Calculated properties

When Ca2Zn5O7 in R3m is calculated with vdW-DF-cx, the unit cell volume (hexagonal axes, Z = 3) is 560.6 Å³.

When Li2HgGeS2Te2 in Fmm2 is calculated with WC, the unit cell volume (Z = 4) is 801.7 Å³.

We ran r2SCAN meta-GGA on ThZr2Co9 in R-3m and found that its unit cell volume (hexagonal axes, 36 atoms) is 503.6 Å³.

When ZrSn2 in P6_422 is calculated with GGA-PBEsol, the unit cell volume (9 atoms) is 198.2 Å³.